Simulation summary

[DFT-HSE06] AgRhS2 (P-31m, #162): calculated band-gap energy = 1.39 eV
[DFT-PBEsol] CdPd (P-6m2) (remark: without LO-TO splitting): highest-frequency Γ mode without LO–TO splitting = 204 cm^-1
[DFT-PBEsol] CaCd2 (P6/mmm, #191): V/N = 24.7 Å³ per atom
[HSE06+D3] SrClF (R-3m, #166): calculated band-gap energy = 6.86 eV
[the Bethe-Salpeter equation (on r²SCAN's bands)] PbThF6 (P-6, #174), gap: HSE06: E_b^BSE (lowest singlet exciton) = 1.326 eV, E(first bright exciton) − E(S_1) = 32 meV, total oscillator strength density of the lowest-lying bright exciton = 0.50 per nm³, polarization-maximized oscillator strength of the lowest bright excitonic transition = 0.8 per nm³, singlet–triplet energy gap ΔE_ST = 309.0 meV
[r²SCAN+U] MgNiFeO4 (Imma, #74): maximum atomic magnetic moment μ_max = 3.77 Bohr magnetons, J_s = 0.00 T, FM stabilisation energy against the most favourable competing order = -56 meV per magnetic atom
[r²SCAN+rVV10] Yb2Pd2Cd (P4/mbm, #127): volumetric mass density = 10.46 g/cm^3, E_hull (compound itself excluded from the hull) = 3 meV/atom, cohesive energy (E_coh) = 3.69 eV/atom, density of states at the Fermi energy = 1.65 per eV per atom
[DFT-r2SCAN] TiVC2 (R-3m): volumetric mass density = 5.38 g/cm^3, E_hull (compound itself excluded from the hull) = 35 meV/atom, cohesive energy (E_coh) = 6.90 eV/atom, density of states at the Fermi energy = 0.43 per eV per atom
[PET-MAD-S 1.6 (machine-learned potential)] Zr6CN5 (P-3m1, #164): lowest optical-branch frequency at the BZ center (negative for an imaginary mode) = 89.23 cm^-1
[DFT-PBEsol] rutile IrO2, at a pressure of 12 GPa: calculated band-gap energy = 0.00 eV; vs experiment: IrO2 (rutile, P42/mnm) at ambient pressure: band gap 0 eV (metallic, no gap)
[r²SCAN+rVV10] KCu4Se3 (P4/mmm, #123): V/N = 19.0 Å³ per atom
[DFT-HSE06] CsCaAs (P4/nmm, #129): calculated band-gap energy = 2.19 eV
[GW (G0W0@PBE)] BaAlSiH (P3m1, #156), uniaxial [0001] strain of -2.4%, laterally clamped: calculated direct band gap = 1.614 eV
[PBEsol on HSE06 bands+SOC] AlH3 (R-3c, #167), (10-10) biaxial strain, ε = +2%: 300 K electron mobility averaged over x, y and z = 650.6 cm²/Vs, electron mobility (strain-plane average, 300 K) = 754.7 cm²/Vs, electron mobility μ_⊥ (perpendicular to the strained plane, T = 300 K) = 442.5 cm²/Vs
[DFT-r2SCAN] VGaAl2 (I4/mmm, #139): ΔE_f = -0.31 eV/atom
[DFT-r2SCAN] Cu4TiSe4 (P-43m, #215): total (electronic + ionic) dielectric constant = 10.6
[DFT-r2SCAN] NdGaSi (I41md), (110) surface: E_surf = 1.08 J/m^2
[DFT-r2SCAN] Mn2Th3N6 (I4/mmm): maximum atomic magnetic moment μ_max = 2.66 Bohr magnetons, J_s = 0.00 T, abs(P(E_F)) = 0.0 %, FM stabilisation energy against the most favourable competing order = -309.8 meV per magnetic atom
[DFT-PBEsol] NiAgCu2 (P4/mmm, #123): lowest optical-branch frequency at the BZ center (negative for an imaginary mode) = 130.8 cm^-1, basal-plane resistivity due to electron-phonon scattering at room temperature = 3.290 μΩ·cm, 300 K lattice-scattering resistivity along c = 2.996 μΩ·cm, electron-phonon coupling strength λ = 0.099, electron mean free path λ (300 K) = 29.81 nm
[DFT-r2SCAN] UMoC2 (Pnma): volumetric mass density = 11.72 g/cm^3, E_hull (compound itself excluded from the hull) = -113 meV/atom, cohesive energy (E_coh) = 6.96 eV/atom, density of states at the Fermi energy = 0.61 per eV per atom
[r²SCAN+rVV10] lithium sodalite (Li4Al3Si3O12Cl): lowest optical phonon frequency at Γ = 107 cm^-1, highest zone-centre vibrational frequency including the LO shift = 1054 cm^-1
[r²SCAN+rVV10] Ta3BBi (Cmcm), no spin: V/N = 17.7 Å³ per atom
[DFT-PBEsol] CaAlSi (C2/m, #12): net magnetic moment μ = 0.00 μB per atom
[DFT-r2SCAN] BaGe2 (P6_3mc, #186): calculated band-gap energy = 0.48 eV; vs experiment: BaGe2 (orthorhombic, Pnma): band gap 1.0 eV